DFT results

1. B2 LuIr: HSE06 local spin moment on Ir 0.00 Bohr magnetons